Simulation summary

Ti6MnP2 [P-62m] | r2SCAN | permittivity at 633 nm (ε1) -3.3 | permittivity at 633 nm (ε2) 24
gallium orthovanadate [Cmcm, orthorhombic], Si-on-Ga substitution | r2SCAN with HSE06 band edges (remark: further charges may be stable) | unpaired electrons (charge +1) 0.00 | unpaired electrons (charge 0) 1
Tl<sub>3</sub>HoSc<sub>2</sub>Se<sub>6</sub> [C2/m, monoclinic] | r2SCAN+rVV10 | electron mass (along a) 0.75 m_e | electron mass (along b) 0.77 m_e | electron mass (normal to the ab plane) 7.3 m_e
CuAlTeS [Cc, monoclinic], (1 1 -1)-oriented surface, terminated by S over Al, from the bulk band edges | HSE06 | surface ionization energy 5.7 eV
defect chalcopyrite ZnGa2S4 [I-4], S on Ga's site, site 2c at 0 0.5 0.25 | r2SCAN with HSE06 band edges (remark: further charges may be stable) | unpaired electrons (charge -3) 0.00
Li7Mn4Te8 [P3m1], double counting: fixed, bands: r2scan, kelvin: 600 | r2SCAN+DMFT at 600 K with a fixed double counting, paramagnetic | paramagnet's gap by DMFT 0.0 eV | paramagnet's largest lasting local moment along one axis by DMFT 4.55 μB | largest instantaneous local moment along one axis by DMFT 4.59 μB
V<sub>5</sub>B<sub>2</sub>S [I4/mcm, tetragonal] | r2SCAN | unscreened plasma energy of free electrons 4.13 eV | least unscreened plasma energy over polarisations 3.88 eV | lowest plasmon 22.83 eV | sunlight absorbed by an opaque piece 41 % | daylight through a 10 nm film 19 % | width of hyperbolic range 0.00 eV
Na2SrO2 [P-3m1] | HSE06+BSE | refractive index at 589 nm with excitons 1.998
ScHf<sub>2</sub>Ge<sub>3</sub> [Pnma, orthorhombic], (0 0 1)-oriented surface | r2SCAN | surface energy 1.3 J/m2
LiFeI<sub>4</sub> [I-4, tetragonal] | PET-OMat-S (machine-learned potential) | shear modulus (Hill average) 2.20 GPa | Young's modulus (Hill average) 5.39 GPa | highest zone-centre vibration of the computed cell 260.3 cm⁻¹ | Poisson's ratio (Hill average) 0.229 | longitudinal speed of sound in a polycrystal 1.309 km/s | transverse speed of sound in a polycrystal 0.776 km/s
BaLa<sub>2</sub>ZnS<sub>5</sub> [I4/mcm, tetragonal] | r2SCAN | static dielectric constant 21
SrAg<sub>2</sub>In [P6<sub>3</sub>/mmc, hexagonal] | r2SCAN | bulk modulus 38 GPa
SbRh<sub>3</sub> [Pm-3m, cubic], +1.2% biaxial strain in the (001) plane | PBEsol+SOC | lowest optical phonon at the zone centre (negative if imaginary) 113.6 cm⁻¹
RbK2AgAl4O8 [P212121], (021) surface | r2SCAN+rVV10 (remark: perhaps lowered by a distortion) | surface energy 1.4 J/m2
VSe2 [Cmce], sheet, 4 layers | r2SCAN+D3(BJ) | cleavage energy 0.5 J/m2
Np<sub>2</sub>PuO<sub>6</sub> [Immm, orthorhombic] | r2SCAN+U | energy above hull 2 meV/atom | density 11.26 g/cm³